Calculated properties

Calculations on conduction-band electrons in TlAlF<sub>4</sub> (thallium tetrafluoroaluminate) (C2/c) with HSE06 + SOC yield a thermopower at 600 K for a doping level of 1e+18 cm⁻³ of -678 uV/K, a thermopower at 600 K for a doping level of 1e+19 cm⁻³ of -480 uV/K, a thermopower at 600 K for a doping level of 1e+20 cm⁻³ of -283 uV/K and a thermopower at 600 K for a doping level of 1e+21 cm⁻³ of -105 uV/K. With DFT (r2SCAN), we obtain for ScCu<sub>4</sub>Au (F-43m) an average QTAIM charge of Sc of 1.64 e, an average QTAIM charge of Cu of -0.19 e and an average QTAIM charge of Au of -0.88 e.